First-principles data

Cs<sub>2</sub>Cu<sub>3</sub>SnF<sub>12</sub> [R-3m] | r2SCAN+U | volume of the unit cell (hexagonal axes, Z = 3): 892.6 Å³ | volume per atom: 16.53 Å³
SrSi<sub>8</sub> [P-3m1] | r2SCAN meta-GGA | unit cell volume (Z = 1): 192.5 Å³
Pt<sub>4</sub>NiAlCo<sub>4</sub> [Cmmm] | EAM (force field) | conventional cell volume (Z = 2): 258.6 Å³
NiB (nickel monoboride) [Cmcm] | DFT (PBE) | volume of the unit cell (8 atoms): 64.73 Å³ | volume per atom: 8.091 Å³